DFT results

Task: estimate the r²SCAN+rVV10 result for Zr-Ti-O glass (cation ratio Zr:Ti = 61:39) (remark: a learned potential made the glass).
Answer: ε∞ 5.16 and ε(0) 26.6

Q: What does r²SCAN+rVV10 give for C7H8KNO3 [P21/c, #14]?
A: The elastic shear modulus is 7.5 GPa, the tensile modulus is 19.5 GPa, the Poisson's ratio is 0.30, the volumetric mass density is 1.63 g/cm³, the K is 16.3 GPa and the A^U is 1.4.

Q: What does GGA-PBEsol give for MoGe [Pm-3m]?
A: The E_form is 0.06 eV atom⁻¹.

Q: What does r²SCAN give for TiSrSi3O9 [P-6c2, #188]?
A: The u_rms of Sr along c at 298 K is 0.127 Å, the √⟨u_⊥c²⟩ of Sr at 298 K is 0.101 Å, the u_rms of Ti along c at 298 K is 0.062 Å, the √⟨u_⊥c²⟩ of Ti at 298 K is 0.071 Å, the u_rms of Si along c at 298 K is 0.069 Å and the √⟨u_⊥c²⟩ of Si at 298 K is 0.064 Å.

Q: What does M05-2X give for RuLaCa2O6 [P-1, #2]?
A: The net magnetization is 0.30 μ_B/atom.

Q: What does r²SCAN shifted to the HSE06 gap give for NbRb3F7 [Cm, #8]?
A: The calculated blueshift of the absorption onset from the bandgap is 2.47 eV, the absorption threshold for vertical transitions at α = 10 μm⁻¹ is 7.92 eV, the optical absorption coefficient for vertical transitions at a wavelength of 589 nm is 0.00 per μm and the theoretical maximum power conversion efficiency of a 0.5 μm thick solar cell from direct absorption is 0.7 %.

Task: estimate the r²SCAN result for La2CoN3 [Immm].
Answer: volume-normalized absorption cross section of a small nanosphere in water (400–700 nm) 13 μm²/μm³ and volume-normalized absorption cross section of a small nanosphere in water (700–1350 nm) 8.2 μm²/μm³

Q: What does DD-RSH-CAM give for an Al dopant on a Zn site in ordered Cd0.25Zn0.75Se [P-43m, #215]?
A: The (+/0) charge transition level above the VBM is 2.68 eV and the (+/0) charge transition level below the CBM is 0.02 eV.

Task: estimate the r²SCAN result for Ga4PtPd2Ba [R-3m, #166].
Answer: ħω_p 4.90 eV, RMS Fermi velocity 7.51 ×10⁵ m/s, ρ0λ product 17.0 ×10⁻¹⁶ Ω m², lowest Drude plasma frequency 2.60 eV, maximum Drude plasma frequency 5.71 eV and resistivity × MFP along the best axis 12.9 ×10⁻¹⁶ Ω m²

Q: What does r²SCAN give for GaRh6Mn [P4/mmm, #123]?
A: The calculated band-gap energy is 0.00 eV.

Q: What does r²SCAN give for YNi5P2 [Immm]?
A: The elastic shear modulus is 77.7 GPa, the tensile modulus is 203 GPa, the Poisson's ratio is 0.31, the volumetric mass density is 7.24 g/cm³ and the K is 176 GPa.

Q: What does r²SCAN give for Zr2IrAl [P21/m]?
A: The ε2 at 3 eV excluding the intraband (Drude) term is 16 and the ε2 at 5 eV excluding the intraband (Drude) term is 11.